Computed values

According to PBE, MgAu2Zn [Fm-3m] has a cell volume V of 272.0 Å³ and a number of formula units Z of 4.